{"formula": "C12H15N2O4Re", "sg": "P-1", "xc": "r2SCAN+rVV10", "mean Bader atomic volume of nitrogen [Å3]": 11.5, "mean Bader atomic volume of hydrogen [Å3]": 6.1, "mean Bader atomic volume of rhenium [Å3]": 12.1, "mean Bader atomic volume of carbon [Å3]": 10.3, "mean Bader atomic volume of oxygen [Å3]": 18.5}
{"formula": "rubidium thallium fluoride RbTl₃F₆", "sg": "P2₁/c", "xc": "DFT (r2SCAN)", "calculated smallest direct gap including spin–orbit coupling (SOC) [eV]": 3.41}
{"formula": "MnSn2NbO8", "sg": "Cmmm", "case": "(010) surface, ending in 2 O over MnSn2NbO4, from the bulk band edges", "xc": "r2SCAN+U", "E_vac − E_VBM [eV]": 7.11}
{"formula": "As1 Cl12 La7", "sg": "R3̄", "xc": "r2SCAN+rVV10", "magnetic polarization J [T]": 0.004, "degree of spin polarisation at the Fermi energy [%]": 7}